DFT results

crystal & space group & functional & remark & result \\
\hline
C10H14N2NiO6 & P21, #4 & r2SCAN+rVV10 & - & elastic constant (C46) -0.9 GPa \\
PbFe2(AsO4)2(OH)2 & C2/m & r2SCAN+U & - & elastic constant (C11) 154 GPa; elastic constant (C12) 62.2 GPa; elastic constant (C13) 70.4 GPa; elastic constant (C22) 167 GPa; elastic constant (C23) 62.7 GPa; elastic constant (C33) 144 GPa \\
calcium osmium boride Ca2Os3B5 & C2, #5 & r²SCAN & - & elastic constant (C44) 121 GPa; elastic constant (C55) 29.1 GPa; elastic constant (C66) 35.2 GPa; elastic constant (C15) -18.6 GPa; elastic constant (C25) -14.1 GPa; elastic constant (C35) -19.1 GPa \\
Zr-V-Mo compound ZrVMo & Imma, #74 & r²SCAN & - & elastic constant (C11) 268 GPa; elastic constant (C12) 124 GPa; elastic constant (C13) 147 GPa; elastic constant (C22) 211 GPa; elastic constant (C23) 133 GPa; elastic constant (C33) 219 GPa \\
rubidium gold hydride Rb2AuH & Cmcm, #63 & r2SCAN+rVV10 & - & elastic constant (C44) 6.9 GPa; elastic constant (C55) 12.6 GPa; elastic constant (C66) 6.4 GPa \\
Sr-Au-Ga compound SrAu3Ga4 & P4/mmm, #123 & r²SCAN & - & elastic constant (C11) 115 GPa; elastic constant (C12) 44.7 GPa; elastic constant (C13) 72.5 GPa; elastic constant (C33) 104 GPa; elastic constant (C44) 26.0 GPa; elastic constant (C66) 15.8 GPa \\
Ag-Au-Zn compound Ag2Au6Zn3 & C2/m, #12 & r²SCAN & - & elastic constant (C44) 49.9 GPa; elastic constant (C55) 28.6 GPa; elastic constant (C66) 47.8 GPa; elastic constant (C15) 1.7 GPa; elastic constant (C25) -3.7 GPa; elastic constant (C35) -1.1 GPa \\
hafnium manganese boride HfMnB4 & Pbam, #55 & r²SCAN & - & elastic constant (C11) 552 GPa; elastic constant (C12) 99.0 GPa; elastic constant (C13) 111 GPa; elastic constant (C22) 546 GPa; elastic constant (C23) 115 GPa; elastic constant (C33) 436 GPa \\
Ac2(CN2)S2 & C2/m & r²SCAN & - & elastic constant (C46) 0.2 GPa \\
Li(O2)4 & R-3m & r²SCAN & - & elastic constant (C11) 31.7 GPa; elastic constant (C12) 11.8 GPa; elastic constant (C13) 9.8 GPa; elastic constant (C33) 53.3 GPa; elastic constant (C44) 9.8 GPa; elastic constant (C14) -0.2 GPa \\
Rh-Pt compound Rh7Pt3 & C2/m, #12 & r²SCAN & - & elastic constant (C44) 167 GPa; elastic constant (C55) 115 GPa; elastic constant (C66) 163 GPa; elastic constant (C15) 19.7 GPa; elastic constant (C25) 1.2 GPa; elastic constant (C35) -21.7 GPa \\
barium silver fluoride Ba2AgF8 & Immm, #71 & r²SCAN & - & elastic constant (C11) 84.7 GPa; elastic constant (C12) 27.5 GPa; elastic constant (C13) 36.6 GPa; elastic constant (C22) 94.3 GPa; elastic constant (C23) 44.1 GPa; elastic constant (C33) 51.0 GPa \\
yttrium titanium platinum silicide Y2TiPt3Si4 & P-4m2, #115 & r²SCAN & - & elastic constant (C11) 222 GPa; elastic constant (C12) 102 GPa; elastic constant (C13) 127 GPa; elastic constant (C33) 231 GPa; elastic constant (C44) 65.0 GPa; elastic constant (C66) 53.6 GPa \\
rhombohedral Th2Fe7 & R-3m, #166 & r²SCAN & - & elastic constant (C11) 186 GPa; elastic constant (C12) 75.0 GPa; elastic constant (C13) 80.9 GPa; elastic constant (C33) 198 GPa; elastic constant (C44) 50.2 GPa; elastic constant (C14) 7.1 GPa \\
La4GePS2 & P2/m, #10 & r2SCAN+rVV10 & - & elastic constant (C11) 125 GPa; elastic constant (C12) 40.2 GPa; elastic constant (C13) 53.2 GPa; elastic constant (C22) 133 GPa; elastic constant (C23) 55.7 GPa; elastic constant (C33) 117 GPa \\
Au-In compound Au4In3 & I4/mmm, #139 & r²SCAN & - & elastic constant (C11) 52.4 GPa; elastic constant (C12) 37.6 GPa; elastic constant (C13) 55.3 GPa; elastic constant (C33) 233 GPa; elastic constant (C44) 0.1 GPa; elastic constant (C66) 9.6 GPa \\
TiAsS & Immm & r²SCAN & - & elastic constant (C11) 186 GPa; elastic constant (C12) 36.0 GPa; elastic constant (C13) 76.6 GPa; elastic constant (C22) 302 GPa; elastic constant (C23) 44.8 GPa; elastic constant (C33) 189 GPa \\
bismuth scandium sulfide Bi3ScS6 & R-3, #148 & r2SCAN+rVV10 & - & elastic constant (C11) 76.5 GPa; elastic constant (C12) 35.2 GPa; elastic constant (C13) 53.0 GPa; elastic constant (C33) 71.2 GPa; elastic constant (C44) 19.8 GPa; elastic constant (C14) -2.2 GPa \\
SiBPN4 & R3, #146 & r²SCAN & - & elastic constant (C11) 473 GPa; elastic constant (C12) 119 GPa; elastic constant (C13) 112 GPa; elastic constant (C33) 378 GPa; elastic constant (C44) 39.6 GPa; elastic constant (C14) -6.8 GPa \\
YCo2AsN & Cmcm & r²SCAN & - & elastic constant (C44) 80.9 GPa; elastic constant (C55) 102 GPa; elastic constant (C66) 78.0 GPa \\
Mo-Pt compound MoPt3 & Pmmn, #59 & r²SCAN & - & elastic constant (C44) 128 GPa; elastic constant (C55) 80.4 GPa; elastic constant (C66) 60.6 GPa \\
thallium vanadium sulfide Tl3VS4 & I-43m, #217 & r2SCAN+rVV10 & - & elastic constant (C11) 60.6 GPa; elastic constant (C12) 14.7 GPa; elastic constant (C44) 3.9 GPa \\
niobium sulfide Nb5S2 & C2/c, #15 & r²SCAN & - & elastic constant (C46) 7.3 GPa \\
Sr2Zn2O2TeS & P3m1 & r²SCAN & - & elastic constant (C11) 109 GPa; elastic constant (C12) 48.6 GPa; elastic constant (C13) 35.7 GPa; elastic constant (C33) 82.8 GPa; elastic constant (C44) 29.1 GPa; elastic constant (C14) 3.0 GPa \\
ZnSeO3 & Pnma & r²SCAN & - & elastic constant (C44) 54.7 GPa; elastic constant (C55) 46.9 GPa; elastic constant (C66) 45.5 GPa \\
Cd2Sn2Sb3P & C2 & r2SCAN+rVV10 & - & elastic constant (C44) 28.4 GPa; elastic constant (C55) 19.4 GPa; elastic constant (C66) 30.8 GPa; elastic constant (C15) -7.4 GPa; elastic constant (C25) 0.9 GPa; elastic constant (C35) 7.6 GPa \\
CuInTiSe2S & Cmcm & r²SCAN & - & elastic constant (C11) 109 GPa; elastic constant (C12) 23.5 GPa; elastic constant (C13) 21.2 GPa; elastic constant (C22) 53.5 GPa; elastic constant (C23) 12.6 GPa; elastic constant (C33) 120 GPa \\
Cu2ZnSnSeS3 & P1, #1 & r²SCAN & - & elastic constant (C24) 0.1 GPa; elastic constant (C25) 0.2 GPa; elastic constant (C26) 0.0 GPa; elastic constant (C34) 0.0 GPa; elastic constant (C35) -0.9 GPa; elastic constant (C36) 0.3 GPa \\
barium manganese titanium selenide Ba2MnTiSe6 & P-3m1, #164 & r2SCAN+rVV10 & elastically unstable & elastic constant (C11) 79.3 GPa; elastic constant (C12) 32.8 GPa; elastic constant (C13) 20.2 GPa; elastic constant (C33) 85.9 GPa; elastic constant (C44) -3.4 GPa; elastic constant (C14) -2.8 GPa \\
barium palladium silicide Ba2Pd2Si & Fdd2, #43 & r²SCAN & - & elastic constant (C11) 52.9 GPa; elastic constant (C12) 51.2 GPa; elastic constant (C13) 32.1 GPa; elastic constant (C22) 87.9 GPa; elastic constant (C23) 39.3 GPa; elastic constant (C33) 71.8 GPa \\
zirconium cobalt phosphide Zr9Co2P4 & P4/mbm, #127 & r²SCAN & - & elastic constant (C11) 262 GPa; elastic constant (C12) 62.8 GPa; elastic constant (C13) 103 GPa; elastic constant (C33) 222 GPa; elastic constant (C44) 104 GPa; elastic constant (C66) 75.3 GPa \\
Ti-V-Mo compound Ti6V2Mo & P-1, #2 & r²SCAN & - & elastic constant (C44) 39.0 GPa; elastic constant (C55) 48.3 GPa; elastic constant (C66) 45.3 GPa; elastic constant (C14) -6.4 GPa; elastic constant (C15) -2.8 GPa; elastic constant (C16) -3.5 GPa \\